Crystal & Space group & Functional & Remark & Result \\
\hline
monoclinic SnGe$_2$O$_6$ & C2, monoclinic & DFT-PBEsol & - & volume of the unit cell (Z = 2) 264.2 Å³; volume per atom 14.68 Å³ \\
rhombohedral Y$_2$InP & R$\bar{3}$m, rhombohedral & DFT-PBEsol & - & unit cell volume (hexagonal axes, 12 atoms) 303.2 Å³ \\
Cs2MnCl5Br & I4mm & DFT-r2SCAN & - & volume of the unit cell (Z = 2) 556.8 Å³; volume per atom 30.94 Å³ \\
monoclinic AsHF$_6$ & Cm, monoclinic & r²SCAN+D4 & - & unit-cell volume 195.2 Å³; number of formula units Z 2; volume per atom 12.20 Å³ \\
trigonal Hg$_2$STe & P3m1, trigonal & DFT-r2SCAN & - & conventional cell volume 123.1 Å³; number of atoms in the cell 4 \\
tetragonal BaSiN$_2$ & I$\bar{4}$2d, tetragonal & DFT-r2SCAN & - & unit cell volume (Z = 4) 231.0 Å³; volume per atom 14.43 Å³ \\
MnNi2Si & Fm-3m & DFT-PBEsol & - & unit cell volume 177.6 Å³; number of formula units Z 4 \\
tetragonal FeCd$_3$Zn$_4$Sn$_8$Sb$_{16}$ & I$\bar{4}$, tetragonal & r²SCAN+rVV10 & - & unit cell volume 2063 Å³; number of atoms in the cell 64 \\
rhombohedral indium(III) chloride & R$\bar{3}$c, rhombohedral & PET-OMat-S (machine-learned potential) & - & cell volume (hexagonal axes, Z = 6) 625.8 Å³ \\
Ni8Co3Ge(PO4)8 & P1 & r²SCAN+U & - & volume of the conventional unit cell 577.7 Å³; number of formula units Z 1 \\
Li2CaSiO4 & I-42m & r²SCAN+rVV10 & - & cell volume 161.6 Å³; number of formula units Z 2 \\
FeNiB2 & Pmn21 & DFT-PBE & - & unit-cell volume (8 atoms) 63.33 Å³; volume per atom 7.917 Å³ \\
Ni6ZnPb & P-6m2 & DFT-r2SCAN & - & unit cell volume (8 atoms) 98.47 Å³; volume per atom 12.31 Å³ \\
half-Heusler hafnium nickel tin & - & optB88-vdW & - & unit cell volume (Z = 4) 227.3 Å³ \\
Co2Al5 & R-3m & EAM (force field) & doubtful: it relaxed to a cell whose proportions differ from the given one's by over 8% & conventional cell volume (hexagonal axes, 21 atoms) 315.1 Å³; volume per atom 15.00 Å³ \\
cubic Y$_2$ZnCu & Fm$\bar{3}$m, cubic & MS2 & - & unit cell volume (Z = 4) 342.9 Å³ \\